## ZrNi2Ge (space group P63/mmc), +0.8% biaxial strain in the (0001) plane
LDA results
density of states within about 0.2 eV of the Fermi level: 0.696 states/eV per atom

## Ag2 Ca3 Ga9 (space group No. 71)
r²SCAN results
resistivity times mean free path along worst axis: 48.5 ×10⁻¹⁶ Ω m²

## Al2 Cu2 Ir1 Pt1 Ti2 (space group No. 115)
LDA (VWN) results
density of states within about 0.2 eV of the Fermi level: 0.638 states/eV per atom

## C11H15BF2 (space group P-1)
r2SCAN+rVV10 shifted to the HSE06 gap results
refractive index at long wavelengths: 1.71
electronic permittivity: 2.94
refractive index at 589 nm: 1.75
birefringence at long wavelengths: 0.257
birefringence at 589 nm: 0.297
Abbe number: 25

## Ag3 Cr8 Mn1 S16 (space group No. 160)
r²SCAN results
electrons per atom (filled shells, Ag 4d): 9.7
band centre from the Fermi level (filled shells, Ag 4d): -3.71 eV
electrons per atom (filled shells, Mn 3d): 5.2
band centre from the Fermi level (filled shells, Mn 3d): -3.12 eV
electrons per atom (filled shells, Cr 3d): 4.7
band centre from the Fermi level (filled shells, Cr 3d): -2.19 eV

## Cs2 F6 V1 (space group No. 71)
r2SCAN+U results
other spins edge below the valence band top: 2.78 eV
other spins edge above the conduction band bottom: 0.72 eV

## YFe2Al2C (space group P4/mmm)
r²SCAN results
field gradient Vzz (Y): 0.84 ×10²¹ V/m²
field gradient's asymmetry (Y): 0.72
field gradient Vzz (Fe): 1.94 ×10²¹ V/m²
field gradient's asymmetry (Fe): 0.75
field gradient Vzz (Al): -0.89 ×10²¹ V/m²
field gradient's asymmetry (Al): 0.03

## Mn1 Ni6 Ta1 (space group No. 123)
BEEF-vdW results
density of states within about 0.4 eV of the Fermi level: 0.650 states/eV per atom
spin polarisation near the Fermi level: 11.81 %
largest spin moment on one atom: 3.617 μB